Calculations on GeNiSi in F-43m with MACE-MPA-0 (machine-learned potential) yield a volume of the conventional unit cell (Z = 4) of 177.9 Å³.
Calculations on Bi2YS4Cl in C2/m with PET-OMAD-S (machine-learned potential) yield a volume of the conventional unit cell of 376.3 Å³ and a number of formula units Z of 2.
With r2SCAN, we obtain for InLu3N4 in #139 a volume of the conventional unit cell (16 atoms) of 211.3 Å³ and a volume per atom of 13.21 Å³.
Calculations on CdCa2Br6 in #12 with r2SCAN+D3(BJ) yield a volume of the conventional unit cell (Z = 2) of 561.3 Å³.
Calculations on wurtzite ZnS in P63mc with SevenNet-0 (machine-learned potential) yield a volume of the conventional unit cell (4 atoms) of 81.06 Å³.
With PBEsol, we obtain for SnBaO2Te in #123 a volume of the conventional unit cell (5 atoms) of 109.1 Å³ and a volume per atom of 21.81 Å³.
Calculations on Tl4CdF6 in I4/mmm with HSEsol yield a volume of the conventional unit cell of 431.0 Å³ and a number of formula units Z of 2.
Calculations on FeCr3Li4O8 in #5 with PBE+U yield a volume of the conventional unit cell (32 atoms) of 295.0 Å³.
With r2SCAN, we obtain for CoLaSi2 in #63 a volume of the conventional unit cell of 287.5 Å³ and a number of formula units Z of 4.
Calculations on WHfO4 in #65 with PBE yield a volume of the conventional unit cell of 146.1 Å³ and a number of atoms in the cell of 12.
Calculations on PbSb in #187 with PBEsol yield a volume of the conventional unit cell of 56.23 Å³ and a number of formula units Z of 1.
With r2SCAN+rVV10, we obtain for Pb2Cs3Br4Cl3 in #44 a volume of the conventional unit cell of 955.9 Å³ and a number of formula units Z of 2.